Computed values

| compound | symmetry | theory | result |
|---|---|---|---|
| CuSnGeTe3 | P21/m | r2SCAN+rVV10 | principal component of the electric field gradient at the germanium site -2.86 ×10²¹ V/m²; EFG asymmetry (Ge) 0.14; absolute value of eQV_zz/h at the germanium nucleus 13.5 MHz; position of the highest-frequency peak in the germanium NQR spectrum 2.25 MHz |
| Ba2MgZnBi4 | I-4m2 | r2SCAN+rVV10 | principal component of the electric field gradient at the barium site -0.91 ×10²¹ V/m²; EFG asymmetry (Ba) 0.58; absolute value of eQV_zz/h at the barium nucleus 5.21 MHz; position of the highest-frequency peak in the barium NQR spectrum 2.75 MHz; principal component of the electric field gradient at the magnesium site -0.36 ×10²¹ V/m²; EFG asymmetry (Mg) 0.00 |